{"formula": "Ba2MnScS5", "sg": "Cmc21", "case": "(010) surface, ending in S over S and Mn", "xc": "r2SCAN+rVV10", "mean of the two principal surface stresses (tension positive) [N/m]": -0.1}
{"formula": "iron vanadium oxide FeVO4", "sg": "F222, no. 22", "experiment": "FeVO4 (P-1): optical gap = 2.1 eV", "xc": "HSE06", "remark": "doubtful", "computed VBM–CBM gap [eV]": 1.08}